Crystal & Space group & System & Method & Remark & net magnetic moment μ [μ_B/atom] \\
\hline
Mn & P63/mmc & - & r²SCAN & - & 0.46 \\
Ti3Rh2Pd & P4/mmm & - & r²SCAN & - & 0.28 \\
Mg2CdTeSe2 & Cmc2_1 & - & r²SCAN & - & 0.00 \\
Ag4MnRu3(SO4)8 & C2/m & - & r²SCAN & - & 0.02 \\
TaMnNiRh & I-4m2 & +1.5% uniaxial strain along [001] & PBEsol & - & 0.00 \\
SrRuCoO6 & P-31m & - & PBEsol & - & 0.20 \\
CrAu8Ga2 & C2/m & - & r²SCAN & - & 0.38 \\
half-Heusler MnIrSn & - & - & r²SCAN & in its own antiferromagnetic order & 0.00 \\
FeGaB & R-3m & - & r²SCAN & - & 0.00 \\
MgTiIrIn & P4mm & - & r²SCAN & - & 0.00 \\
Pb7C2 & P21/m & - & r²SCAN & - & 0.00 \\
Nb2Fe3Co & P6_3/mmc & - & N12 & - & 0.38 \\
Ta12MoO33 & C2 & - & HSE06 & - & 0.00 \\
WBO3 & R-3c & - & HSE06 & - & 0.00 \\
Ru4Ir4Co & - & (100) film, about 8 Å thick (on the ordered crystal's own axes) & HSE06 & - & 0.45 \\
HfRhCoGa & F-43m & (110) surface, 8.6 Å film & r²SCAN & - & 0.25 \\